DFT results

| crystal | space group | method | result |
|---|---|---|---|
| TaAg | P4/mmm, No. 123 | rMS-RPBEl | volume of the conventional unit cell (2 atoms) 34.26 Å³ |
| K2Na3SiP3 | Pnma | r2SCAN+rVV10 | volume of the conventional unit cell (Z = 4) 897.8 Å³ |
| Tl₂HgCd₃Te₅ | Cm, No. 8 | r2SCAN+rVV10 | volume of the conventional unit cell 749.3 Å³; number of atoms in the cell 22; volume per atom 34.06 Å³ |
| GdCr₄Cu₃O₁₂ | Immm, No. 71 | PBE+U | volume of the conventional unit cell (40 atoms) 406.0 Å³ |
| InGaAlP₃ | Cc, No. 9 | PBEsol | volume of the conventional unit cell (Z = 4) 523.9 Å³ |
| BI₃ (boron triiodide) | P6₃/m, No. 176 | PET-OMat-S+D3(BJ) (machine-learned potential) | volume of the conventional unit cell 303.4 Å³; number of atoms in the cell 8; volume per atom 37.92 Å³ |
| ZrPd6Au | P4/mmm | r2SCAN | volume of the conventional unit cell 126.5 Å³; number of formula units Z 1 |
| Ba2SbAsO6 | Fm-3m | r2SCAN+rVV10 | volume of the conventional unit cell 555.7 Å³; number of atoms in the cell 40 |
| In₂AlGaP₂As₂ | P2, No. 3 | PBEsol | volume of the conventional unit cell 191.9 Å³; number of formula units Z 1 |
| TaSe₂ (tantalum diselenide) | R-3m, No. 166 | r2SCAN+D3(BJ) | volume of the conventional unit cell (hexagonal axes) 201.5 Å³; number of atoms in the cell 9 |
| FePdAs₃Se | P2₁, No. 4 | PBEsol | volume of the conventional unit cell 198.8 Å³; number of atoms in the cell 12; volume per atom 16.57 Å³ |
| Ba₃TiSn₂O₉ | P-3m1, No. 164 | r2SCAN | volume of the conventional unit cell 204.5 Å³; number of formula units Z 1 |
| Na₂PtAsP | Cmcm, No. 63 | PBE | volume of the conventional unit cell (20 atoms) 436.4 Å³ |
| Na₉AsTe₃ | Pm-3m, No. 221 | r2SCAN | volume of the conventional unit cell 380.1 Å³; number of atoms in the cell 13 |
| Bi₄O₂(SO₄)S₃ | P1, No. 1 | r2SCAN+rVV10 | volume of the conventional unit cell (Z = 1) 246.0 Å³ |
| FeGa₃ (iron trigallide) | P4₂/mnm, No. 136 | PBEsol | volume of the conventional unit cell 249.3 Å³; number of formula units Z 4 |
| Rb₂Tl₂RhO₆ | C2/m, No. 12 | r2SCAN | volume of the conventional unit cell 371.1 Å³; number of formula units Z 2 |
| ZrO₂ (zirconia) | P4₂/nmc, No. 137 | PET-OMAD-S (machine-learned potential) | volume of the conventional unit cell (6 atoms) 66.50 Å³ |
| Sr2BiInO6 | P21/c | r2SCAN | volume of the conventional unit cell (20 atoms) 284.2 Å³ |
| LaLuO₃ (lanthanum lutetium oxide) | P3m1, No. 156 | SevenNet-0 (machine-learned potential) | volume of the conventional unit cell (5 atoms) 73.78 Å³ |
| KLiCu2Br4 | I222 | CHGNet 0.3.0 (machine-learned potential) | volume of the conventional unit cell 451.7 Å³; number of atoms in the cell 16 |
| Hg₄ZnSeTe₄ | R3m, No. 160 | Stillinger-Weber (force field) | volume of the conventional unit cell (hexagonal axes) 942.2 Å³; number of atoms in the cell 30; volume per atom 31.41 Å³ |
| PbCu₂SiS₄ | P3₂21, No. 154 | r2SCAN+rVV10 | volume of the conventional unit cell (Z = 3) 472.6 Å³ |
| Pb₄H₈N₂S₂ | C2/c, No. 15 | r2SCAN+rVV10 | volume of the conventional unit cell (Z = 4) 1032 Å³ |
| Th₂Se₅ | Pbcn, No. 60 | HSE06+D3 | volume of the conventional unit cell (Z = 4) 653.0 Å³; volume per atom 23.32 Å³ |
| TlGaAlP3 | P3m1 | r2SCAN | volume of the conventional unit cell (Z = 1) 135.1 Å³ |
| MgCd3S3Se | P3m1 | SCAN | volume of the conventional unit cell 203.0 Å³; number of formula units Z 1; volume per atom 25.38 Å³ |
| PrMn2Ge2C | P4/mmm | MACE-MPA-0 (machine-learned potential) | volume of the conventional unit cell 89.96 Å³; number of atoms in the cell 6 |
| HfMoNi₆ | P-6m2, No. 187 | r2SCAN | volume of the conventional unit cell (8 atoms) 96.40 Å³ |
| Zn₂GeSiSb₃P | P1, No. 1 | r2SCANh | volume of the conventional unit cell 203.4 Å³; number of formula units Z 1; volume per atom 25.43 Å³ |
| InTaSe4 | P-6m2 | r2SCAN+D3(BJ) | volume of the conventional unit cell (6 atoms) 143.4 Å³ |
| H₄B₂O₄ (tetrahydroxydiboron) | P2₁/c, No. 14 | r2SCANh | volume of the conventional unit cell (Z = 4) 359.6 Å³; volume per atom 8.990 Å³ |